{"compound": "Cd5OS4", "space_group": "I-4", "method": "HSE06 hybrid DFT", "calculated lowest direct bandgap [eV]": 1.75}
{"compound": "AlSiTe", "space_group": "R-3m", "system": "free holes", "method": "HSE06 + SOC", "Seebeck coefficient at 300 K and a carrier concentration of 1e+18 cm⁻³ [uV/K]": 402, "Seebeck coefficient at 300 K and a carrier concentration of 1e+19 cm⁻³ [uV/K]": 212, "Seebeck coefficient at 300 K and a carrier concentration of 1e+20 cm⁻³ [uV/K]": 69}
{"compound": "C3H6CrN2O6", "space_group": "P2_1/m", "system": "pressurized to 1 GPa", "method": "r2SCAN+rVV10", "calculated electronic band gap [eV]": 1.54}
{"compound": "BaCuFeF7", "space_group": "Cc", "method": "r2SCAN+U", "shear modulus G [GPa]": 28.1, "modulus of elasticity in tension [GPa]": 73.8, "Poisson's ratio (μ)": 0.31, "theoretical density [g/cm³]": 4.91, "bulk modulus under hydrostatic loading [GPa]": 65.0, "universal anisotropy factor A_U": 0.60}
{"compound": "B2Ca2Rh5Sn", "space_group": "P4/mbm", "method": "r2SCAN meta-GGA", "shear modulus G [GPa]": 71.2, "modulus of elasticity in tension [GPa]": 187, "Poisson's ratio (μ)": 0.31, "theoretical density [g/cm³]": 8.40, "bulk modulus under hydrostatic loading [GPa]": 164, "universal anisotropy factor A_U": 0.37}
{"compound": "Al2O4Pb", "space_group": "Ama2", "lab value": "Al2O4Pb (phase not stated): refractive index = 1.91 (at 589 nm, in the basal plane)", "method": "r2SCAN meta-GGA", "electronic dielectric constant": 3.46, "ionic dielectric constant": 12.2, "real part of the refractive index": 1.86, "optical birefringence": 0.035, "reflectance in the transparent region below the gap": 0.090, "electronic polarizability volume [Å³ per formula unit]": 10.7}
{"compound": "Sr2Pd3Sn4", "space_group": "Fmmm", "method": "r2SCAN meta-GGA", "energy width ΔE of the hyperbolic window [eV]": 0.00, "average imaginary part of the interband relative permittivity (800–2500 nm)": 32}
{"compound": "Na2Pt(OH)6", "space_group": "P-3", "system": "at 300 K", "method": "r2SCAN+rVV10", "median mean free path of heat carriers [nm]": 17, "median velocity of the phonons responsible for heat conduction [km/s]": 2.1, "median τ_ph (heat carriers) [ps]": 7.4}
{"compound": "U2O2IBr", "space_group": "P4mm", "method": "r2SCAN+rVV10", "6d orbital population per U atom (occupied states)": 1.4, "normalized first moment of the occupied U 6d projected density of states about the VBM [eV]": -5.72, "5f orbital population per U atom (occupied states)": 3.2, "normalized first moment of the occupied U 5f projected density of states about the VBM [eV]": -0.48, "2p orbital population per O atom (occupied states)": 4.7, "normalized first moment of the occupied O 2p projected density of states about the VBM [eV]": -5.87}
{"compound": "GeNi2Sc6", "space_group": "Immm", "method": "r2SCAN meta-GGA", "small-sphere absorption in water over the 400–700 nm range [μm²/μm³]": 17, "small-sphere absorption in water over the 700–1350 nm range [μm²/μm³]": 5.5}
{"compound": "NbPd8Zn2", "space_group": "C2/m", "method": "r2SCAN meta-GGA", "4d orbital population per Nb atom (occupied states)": 3.9, "normalized first moment of the occupied Nb 4d projected density of states about E_F [eV]": -3.19, "4d orbital population per Pd atom (occupied states)": 9.4, "normalized first moment of the occupied Pd 4d projected density of states about E_F [eV]": -3.00, "3d orbital population per Zn atom (occupied states)": 10, "normalized first moment of the occupied Zn 3d projected density of states about E_F [eV]": -7.21}
{"compound": "MgRuSi", "space_group": "P4/nmm", "method": "r2SCAN meta-GGA", "unscreened Drude plasma frequency ħω_p [eV]": 3.37, "lowest principal unscreened plasma frequency [eV]": 2.03, "energy of the lowest plasmon mode [eV]": 19.63, "total solar absorptance of an opaque surface [%]": 49, "daylight transmission at 10 nm thickness [%]": 28, "energy width ΔE of the hyperbolic window [eV]": 0.05}
{"compound": "GdIPo", "space_group": "Pmmn", "system": "gadolinium-155 Mössbauer spectra", "method": "r2SCAN+rVV10", "δ(Gd) relative to the SmPd3 source [mm/s]": 0.55, "signed quadrupole coupling constant (QCC) of Gd [mm/s]": 2.10, "principal component of the electric field gradient at the gadolinium site [×10²¹ V/m²]": 4.77, "(V_xx − V_yy)/V_zz at the Gd site": 0.05}
{"compound": "InLi2Pt", "space_group": "F-43m", "method": "r2SCAN meta-GGA", "calculated fundamental gap including spin–orbit effects [eV]": 0.00}
{"compound": "As2PdZr2", "space_group": "P6_3/mmc", "method": "r2SCAN meta-GGA", "interband ε_2 at 3 eV": 13, "interband ε_2 at 5 eV": 9.3}
{"compound": "Ti2NbB6", "space_group": "P6/mmm", "method": "r2SCAN meta-GGA", "theoretical density [g/cm³]": 5.35, "signed distance to the hull of all other phases (positive above) [meV per atom]": 6, "cohesive energy [eV/atom]": 6.89, "total DOS at the Fermi energy [per eV per atom]": 0.23}
{"compound": "La2N2Se (31-1) surface", "space_group": "C2/c", "system": "top layer N, then La", "method": "r2SCAN meta-GGA", "perpendicular relaxation of the outermost nitrogen atoms away from the slab's central plane [Å]": -0.04}
{"compound": "BeKTe3V", "space_group": "P2_1/m", "method": "r2SCAN+rVV10", "effective density of states in the valence band at 300 K [cm^-3]": 1.5e+19, "valence-band separation E_v1 − E_v2 within the VBM spin channel [eV]": 0.08, "depth of the opposite-spin valence-band top below the VBM [eV]": 0.24}
{"compound": "Cr3O8Sr2", "space_group": "P-1", "system": "temp. 600 K", "method": "r2SCAN+U", "cubic-to-harmonic force ratio in percent at classical thermal displacements": 21, "percent 4-phonon contribution to τ⁻¹ of heat-carrying phonons": 8, "coherence contribution to lattice thermal conductivity in percent": 14}
{"compound": "ClO8ScTc2", "space_group": "P-3m1", "method": "r2SCAN meta-GGA", "formation energy from the elements [eV/atom]": -1.84}
{"compound": "AcTeF", "space_group": "P-6m2", "method": "r2SCAN+rVV10", "valence-band separation E_v1 − E_v2 [eV]": 0.00}
{"compound": "Mn4SnTe2 (001) surface", "space_group": "I4/mmm", "method": "r2SCAN+rVV10", "surface ionization potential [eV]": 5.03}
{"compound": "BN3Zr4", "space_group": "Pm-3m", "method": "r2SCAN meta-GGA", "T_c using a Morel–Anderson pseudopotential μ* of 0.10 [K]": 7.8, "T_c using a Morel–Anderson pseudopotential μ* of 0.16 [K]": 3.4}
{"compound": "AuBPt3", "space_group": "C2/m", "method": "r2SCAN meta-GGA", "energy width ΔE of the hyperbolic window [eV]": 0.00, "average imaginary part of the interband relative permittivity (800–2500 nm)": 38}
{"compound": "BaNaP", "space_group": "P-62m", "method": "r2SCAN + SOC", "intrinsic electrical conductivity in the a direction divided by the relaxation time at 600 K [×10¹⁸ per Ω m s]": 1e-05, "intrinsic electrical conductivity in the a direction divided by the relaxation time at 900 K [×10¹⁸ per Ω m s]": 0.0011, "undoped conductivity σ along lattice vector c divided by scattering time τ at 600 K [×10¹⁸ per Ω m s]": 3.8e-05, "undoped conductivity σ along lattice vector c divided by scattering time τ at 900 K [×10¹⁸ per Ω m s]": 0.0042}
{"compound": "GaHfSe", "space_group": "P4/nmm", "method": "DFT (PBEsol)", "bulk modulus B_0 [GPa]": 118}
{"compound": "Cu2Te4W", "space_group": "P-42m", "method": "r2SCAN and r2SCAN+rVV10", "ω_LO,max [cm^-1]": 249}
{"compound": "SiY", "space_group": "Cmcm", "method": "r2SCAN meta-GGA", "mean atomic volume [Å³ per atom]": 21.8}
{"compound": "La15Ni8O32", "space_group": "Cm", "method": "HSE06 hybrid DFT", "max abs(m) in Ni atomic spheres [Bohr magnetons]": 1.54}
{"compound": "InSe", "space_group": "I4/mcm", "lab value": "InSe (hexagonal layered): smallest direct gap = 1.4 eV; InSe (γ): band gap = 1.25 eV (direct, bulk)", "method": "HSE06 hybrid DFT", "calculated lowest direct bandgap [eV]": 0.25, "calculated fundamental gap including spin–orbit effects [eV]": 0.23, "calculated minimum direct band gap with spin-orbit coupling [eV]": 0.23}
{"compound": "As4CrV", "space_group": "Cm", "method": "r2SCAN meta-GGA", "slope of ln(magnetic moment) vs. ln(volume)": 3.10, "bulk modulus under hydrostatic loading [GPa]": 94.4}
{"compound": "Lu4Se5S", "space_group": "P-1", "method": "PET-MAD-S 1.6 (machine-learned potential)", "lowest Γ-point phonon frequency excluding acoustic modes (imaginary reported as negative) [cm^-1]": 61.48}